DFT results

RbYTe2O6 (Pnma, #62) by DFT-r2SCAN => shear modulus G 21 GPa, Young's modulus 50 GPa
Al6AuY2Ge4 (R-3m, #166) by DFT-r2SCAN => maximum ρλ over the transport axes 159 ×10⁻¹⁶ Ω m²
marcasite-type CuSe2 (010) on a bcc K (100) substrate by r2SCAN+rVV10 => ideal work of separation 1.43 J m⁻², d_min (film–substrate) 2.96 Å, contact potential difference Φ(CuSe2) − Φ(K) 3.03 eV
Pd2AgCs3F9 (P-3m1, #164) by DFT-r2SCAN => minimum palladium–fluorine bond distance d_min 2.12 Å, minimum silver–fluorine bond distance d_min 2.30 Å, minimum cesium–fluorine bond distance d_min 3.09 Å
IrPd5Te12 (C2/m, #12) by r2SCAN+rVV10 => Te 5p orbital occupancy per atom 4.1, DOS-weighted average of E − EF over occupied Te 5p states -3.31 eV
rhombohedral perovskite lanthanum aluminate, complex of La-site Ca and O-site N (CaLa–NO) by DFT-HSE06 (remark: the host may rearrange around Ca_La–N_O(+1)) => net magnetic moment of the defect with charge +1 1 μB
InSb2S4Cl (C2/m), holes by HSE06 with spin–orbit coupling => Seebeck coefficient S at T = 600 K and doping concentration 1e+18 cm⁻³ 685 μV/K, Seebeck coefficient S at T = 600 K and doping concentration 1e+19 cm⁻³ 487 μV/K, Seebeck coefficient S at T = 600 K and doping concentration 1e+20 cm⁻³ 294 μV/K, Seebeck coefficient S at T = 600 K and doping concentration 1e+21 cm⁻³ 134 μV/K
Ni4ZnO5(0 1 0) slab (Immm, #71), Ni4ZnO5 termination above Ni4ZnO5, from the bulk band edges by r2SCAN+U => CBM depth below vacuum 2.25 eV
Sn2TeSe6 (C2/m, #12), Se vacancy (VSe), most favourable growth environment for this defect, position 4i, (x, y, z) = (0.17, 0, 0.09) by r2SCAN+rVV10 with HSE06 band edges (remark: further charges may be stable) => formation energy with the Fermi level at midgap 1.49 eV
hexagonal Na3P (P63/mmc), holes by r2SCAN with spin–orbit coupling (remark: The undoped crystal's own electrons and holes change the coefficient by 10 μV/K or more up to 10¹⁸ per cm³ at 900 K, and the second set's often at heavier doping and lower temperature too. Those values hang on the gap, and on giving electrons and holes the same relaxation time. r2SCAN usually makes a gap too narrow. HSE06 gives these bands a gap of 1.08 eV) => Seebeck coefficient S at T = 600 K and doping concentration 1e+18 cm⁻³ 780 μV/K, Seebeck coefficient S at T = 600 K and doping concentration 1e+19 cm⁻³ 582 μV/K, Seebeck coefficient S at T = 600 K and doping concentration 1e+20 cm⁻³ 384 μV/K, Seebeck coefficient S at T = 600 K and doping concentration 1e+21 cm⁻³ 194 μV/K
AlInTl2F6 (R-3, #148) by DFT-r2SCAN => calculated minimum direct band gap with spin-orbit coupling 3.23 eV
AuRu(PO4)2 (P-1) by DFT-r2SCAN => ΔEf -1.59 eV per atom
hexagonal Ru (0001) on a wurtzite-derived Mg2PN3 (100) substrate by r2SCAN+rVV10 => d_min (film–substrate) 2.28 Å, interface dipole barrier 2.48 eV
Zn4Ag (C2/m, #12) by DFT-PBEsol => mean atomic volume 14.5 Å³/atom
chromium vanadate (CrVO4) (Pmn21, #31) by r2SCAN+U => average atomic basin volume of chromium from Bader analysis 7.5 Å³, average atomic basin volume of vanadium from Bader analysis 6.3 Å³, average atomic basin volume of oxygen from Bader analysis 11.5 Å³
PoTeSe4 (P2/m, #10), +1.8% shear deformation between [100] and [010] by rVV10 => strain energy 0.700 meV per atom, shear stress σs 0.423 GPa